{"compound": "ScSb5Se6Te3", "system": "As substituting for Te (site 3 of 3) in a sheet, 1 in 9", "method": "DFT-PBEsol", "remark": "doubtful", "WF [eV]": 4.91}
{"compound": "TaFeRhGa", "space_group": "F-43m, no. 216", "method": "DFT-r2SCAN", "average volume per atom [Å3/atom]": 14.1}
{"compound": "Pd5SbSe", "space_group": "P4/mmm, no. 123", "method": "DFT-r2SCAN", "volume-specific absorption cross-section σ_abs/V of a small sphere in H₂O (400–700 nm) [μm²/μm³]": 20, "volume-specific absorption cross-section σ_abs/V of a small sphere in H₂O (700–1350 nm) [μm²/μm³]": 6.2}
{"compound": "TbRh2B2C", "space_group": "I4/mmm, no. 139", "method": "DFT-r2SCAN", "remark": "metallic, and in good metals electrons carry most of the heat", "B/G ratio": 3.83, "P-wave velocity V_P [km s⁻¹]": 5.68, "transverse wave speed c_T [km s⁻¹]": 2.50, "average sound velocity [km s⁻¹]": 2.82, "Θ_D [K]": 364, "minimum lattice thermal conductivity [W m-1 K-1]": 1.1}
{"compound": "NaAgGeF6", "space_group": "P-31c, no. 163", "method": "DFT-HSE06", "computed smallest direct gap [eV]": 4.59, "computed band gap including spin-orbit coupling [eV]": 4.50}
{"compound": "Ba(SCN)Cl", "space_group": "P21/m, no. 11", "method": "DFT-r2SCAN", "electric field gradient V_zz at N [×10²¹ V/m²]": -4.26, "asymmetry parameter of the electric field gradient at N": 0.05, "magnitude of C_Q(N) [MHz]": 2.11, "maximum nitrogen nuclear quadrupole resonance (NQR) frequency [MHz]": 1.61, "electric field gradient V_zz at S [×10²¹ V/m²]": 21.5, "asymmetry parameter of the electric field gradient at S": 0.00}
{"compound": "Ta2W2SSe7", "space_group": "Pm", "system": "neutral Cu interstitial, 24-atom cell", "method": "vdW-DF-cx", "electronic DOS in a window of about ±0.4 eV centered on the Fermi energy [states/eV per atom]": 0.407}
{"compound": "Zn2Sn2AsP3", "space_group": "C2, no. 5", "system": "vacant Zn site", "method": "r2SCAN with HSE06 band edges", "number of unpaired electrons (q = +2)": 0.00, "number of unpaired electrons (q = +1)": 1, "number of unpaired electrons (q = 0)": 0.00, "number of unpaired electrons (q = -2)": 0.00}
{"compound": "LaSe2", "space_group": "P21/c", "method": "r2SCAN+rVV10", "distance between nearest selenium atoms [angstrom]": 2.48, "minimum lanthanum–selenium bond distance d_min [angstrom]": 3.02}
{"compound": "ZnAlBiTe", "space_group": "P3m1, no. 156", "method": "r2SCAN+rVV10", "theoretical density [g/cm^3]": 5.93, "decomposition energy (negative if stable) [meV per atom]": 37, "cohesive energy [eV per atom]": 2.85}
{"compound": "Zn2GeSiP4", "space_group": "I-4, no. 82", "system": "vacant P site, in the growth that favours it most", "method": "r2SCAN with HSE06 band edges", "defect formation energy at mid-gap [eV]": 2.27}
{"compound": "Eu2CrSnO6", "space_group": "Fm-3m, no. 225", "method": "r2SCAN+U", "modulus of the Eu atomic spin moment with SO coupling [Bohr magnetons]": 6.48, "modulus of the Cr atomic spin moment with SO coupling [Bohr magnetons]": 2.33, "net spin magnetisation including spin-orbit coupling [μB per formula unit]": 15.96}
{"compound": "Nb2O2(Se2O5)(SeO3)2", "space_group": "Pc, no. 7", "system": "interstitial Li atom, in the growth that favours it most", "method": "r2SCAN with HSE06 band edges", "remark": "further charges may be stable", "defect formation energy at mid-gap [eV]": 0.29}
{"compound": "Ca2FeNi3P4", "space_group": "P-4m2, no. 115", "method": "DFT-HSE06", "computed band gap [eV]": 0.00}
{"compound": "Y5Co2Ir", "space_group": "I4/mcm", "method": "DFT-r2SCAN", "density of states at the Fermi level with spin-orbit coupling [per eV per atom]": 0.72, "cohesion energy calculated with SO coupling [eV per atom]": 4.81}
{"compound": "Ba3Hf2S7", "space_group": "Cmmm, no. 65", "method": "r2SCAN+rVV10", "exfoliation energy (E_exf) [meV Å⁻²]": 23.6, "layer exfoliation energy (ΔE_exf) [meV per atom]": 48, "interlayer binding energy for an energetically more favourable stacking [meV Å⁻²]": 55.4}